forsterite (Mg2SiO4) (Pnma), ion: Mg, by: vacancy, directions: 1 | r2SCAN (on a learned potential's structures, which DFT didn't relax again where its forces were small, with any size correction from that potential's own relaxations) (remark: here with no correction for the supercell's size) | migration energy for vacancy-mediated Mg diffusion along the most favorable pathway 0.92 eV